First-principles data

At the HSE06 hybrid DFT level, CsMgPuSe3 (No. 63) shows a computed least direct gap of 2.87 eV.

At the r2SCAN meta-GGA level, Ni4GeSi (Pnma) shows a bulk modulus of 183 GPa.